Cs2S2O5 in #15 by r²SCAN+rVV10 -> ΔEf -1.68 eV per atom; vs experimental value: Cs2S2O5 (phase not stated): formation enthalpy -1521 kJ/mol (298 K)
Y2MgNi2 in #65 by PBE -> ΔEf -0.38 eV per atom
NbS3-I in P-1 by r²SCAN+D4 -> ΔEf -0.96 eV per atom
LiBeAs in #62 by HSE06 -> ΔEf -0.56 eV per atom
ThSn2O4 in #139 by HSE06 -> ΔEf -2.38 eV per atom
CaC6 in #194, spin-restricted by r²SCAN+rVV10 -> ΔEf -0.07 eV per atom
InSnTe2 in R-3m by r2SCAN -> ΔEf -0.31 eV per atom
MoVN2 in #187 by PBEsol -> ΔEf -0.83 eV per atom
CeRh6Si4 in #187 by r2SCAN -> ΔEf -1.03 eV per atom
AlB2-type TiB2 in #191 by PBE -> ΔEf -1.06 eV per atom; vs experimental value: formation enthalpy -305 kJ/mol (hexagonal)
GeClF in P21/c by r²SCAN+rVV10 -> ΔEf -1.58 eV per atom
WMoS2Se2 in Pm by r²SCAN+D3(BJ) -> ΔEf -0.85 eV per atom